Calculated properties

* CsTe2O6 (R-3m): DFT (r2SCAN) m$_e$* 0.28 m₀